DFT-r2SCAN gives the Mo-Fe-Al compound MoFe14Al (Cmmm, orthorhombic) a smallest iron–iron separation d_min of 2.45 angstrom, a minimum Fe–Al interatomic distance of 2.50 angstrom and a minimum Mo–Fe interatomic distance of 2.50 angstrom.